Formula, Space group, Method, Volume of the conventional unit cell (70 atoms) [Å³], Volume per atom [Å³]
RuIrO3, Pm, DFT (r2SCAN), 768.6, 10.98